orthorhombic B4Mn2W (space group Imm2, orthorhombic) / r²SCAN / conventional cell volume 124.3 Å³ / number of formula units Z 2
hexagonal C2GaSiV4 (space group P-6m2, hexagonal) / r²SCAN / unit cell volume 91.85 Å³ / number of atoms in the cell 8 / volume per atom 11.48 Å³
L21 Co2FeSi / r²SCAN / volume of the conventional unit cell (16 atoms) 175.6 Å³ / volume per atom 10.98 Å³
trigonal AlB2InN4 (space group P3m1, trigonal) / MACE-MPA-0 (machine-learned potential) / volume of the conventional unit cell 74.63 Å³ / number of formula units Z 1
orthorhombic BCaF5 (space group Pmn21, orthorhombic) / r²SCAN / unit cell volume 149.5 Å³ / number of atoms in the cell 14 / volume per atom 10.68 Å³
cubic B6Hf2Ni21 (space group Fm-3m, cubic) / r²SCAN / volume of the unit cell 1151 Å³ / number of atoms in the cell 116 / volume per atom 9.920 Å³
hexagonal LaRhSn (space group P-62m, hexagonal) / r²SCAN / unit cell volume 207.3 Å³ / number of formula units Z 3
rhombohedral Ga2Se2Te (space group R3m, rhombohedral) / optB88-vdW / unit cell volume (hexagonal axes, Z = 3) 372.3 Å³
tetragonal GeHfTe (space group P4/nmm, tetragonal) / r²SCAN+rVV10 / unit cell volume 127.0 Å³ / number of formula units Z 2
trigonal Be2MgSb2 (space group P-3m1, trigonal) / GGA-PBEsol / conventional cell volume (5 atoms) 99.56 Å³
cubic CuNi3 (space group Pm-3m, cubic) / MACE-MPA-0 (machine-learned potential) / cell volume (4 atoms) 44.76 Å³
tetragonal AgAu2Zn (space group P4/mmm, tetragonal) / HSE / conventional cell volume (Z = 1) 66.90 Å³
monoclinic AlGaN5Sc3 (space group Cm, monoclinic) / GGA-PBEsol / unit cell volume 206.7 Å³ / number of formula units Z 2
CrNbF6 (space group P4/mmm) / GGA-PBEsol / volume of the conventional unit cell (Z = 1) 125.8 Å³
hexagonal Br3CdCs (space group P63/mmc, hexagonal) / r²SCAN / unit cell volume 352.2 Å³ / number of formula units Z 2
orthorhombic STe3Zn4 (space group Pmm2, orthorhombic) / SevenNet-0 (machine-learned potential) / volume of the unit cell (8 atoms) 216.6 Å³ / volume per atom 27.08 Å³
triclinic Ag2NbTaTe5 (space group P-1, triclinic) / r²SCAN+rVV10 / unit cell volume 1839 Å³ / number of formula units Z 8
rhombohedral CdSe2Zn (space group R3m, rhombohedral) / RPBE / unit cell volume (hexagonal axes) 333.7 Å³ / number of formula units Z 3
orthorhombic AsCa4F2P (space group Pmm2, orthorhombic) / GGA-PBEsol / unit cell volume 170.1 Å³ / number of atoms in the cell 8
monoclinic AgGaMgTe3 (space group Cm, monoclinic) / r²SCAN+rVV10 / volume of the unit cell 375.7 Å³ / number of formula units Z 2
Pb(SH)2 (space group Pm) / r²SCAN / unit cell volume 106.0 Å³ / number of atoms in the cell 5 / volume per atom 21.19 Å³
tetragonal GeO8Zr3 (space group P-4m2, tetragonal) / MACE-MPA-0 (machine-learned potential) / unit cell volume 137.9 Å³ / number of formula units Z 1
Sr2ZrRuO6 (space group P4/mmm) / SevenNet-l3i5 (machine-learned potential) / conventional cell volume 136.4 Å³ / number of formula units Z 1
monoclinic Ca2ILiO6 (space group P21/c, monoclinic) / r²SCAN / cell volume V (Z = 2) 234.4 Å³